* Ga3AlAsSb2P [Pm]: HSEsol volume of the unit cell 195.2 Å³, number of formula units Z 1
* K2AgBr7 [I4/mmm]: DFT (PBEsol) cell volume V (20 atoms) 673.2 Å³
* LiAuC2 [P-6m2]: PET-OMAD-S (machine-learned potential) unit cell volume (Z = 1) 63.30 Å³
* TaMo2BC [Pmc21]: DFT (PBEsol) unit-cell volume 114.4 Å³, number of atoms in the cell 10
* Ba3SrS2H4 [Cm]: PET-MAD-S 1.6 (machine-learned potential) volume of the conventional unit cell 488.5 Å³, number of formula units Z 2
* CsRbSr2Sb2 [P4mm]: r2SCAN meta-GGA volume of the conventional unit cell 283.9 Å³, number of formula units Z 1, volume per atom 47.32 Å³
* La3SI7 [P3m1]: r²SCAN+rVV10 conventional cell volume (Z = 1) 489.2 Å³, volume per atom 44.47 Å³
* Fe9Co5Ni2 [P4/mmm]: MEAM (force field) cell volume 185.6 Å³, number of atoms in the cell 16